According to HSE06, a Ge-on-Sb substitution in rhombohedral YScSb$_{2}$ (R$\bar{3}$m) (1 out of 14) has a D(E) averaged from about 0.4 eV below to about 0.4 eV above E$_{F}$ of 0.137 states/eV per atom.